Computed values

Ni<sub>3</sub>RhS<sub>6</sub> (R3, rhombohedral) by r2SCAN => magnon bandwidth 492 meV